Simulation summary

RbLaSiS4 (Pnma) | r2SCAN+rVV10 | shear modulus 9.3 GPa | Young's modulus 25.0 GPa | Poisson ratio 0.34 | density 3.42 g/cm³ | hydrostatic bulk modulus 26.3 GPa | universal anisotropy index 4.1 [experimental value: RbLaSiS4 (orthorhombic): density 3.358 g/cm³ (single crystal, X-ray density)]
Pd(O₂)F₂ (#2) | r2SCAN+rVV10 | shear modulus 20.5 GPa | Young's modulus 52.1 GPa | Poisson ratio 0.27 | density 4.78 g/cm³ | hydrostatic bulk modulus 32.8 GPa | universal anisotropy index 0.99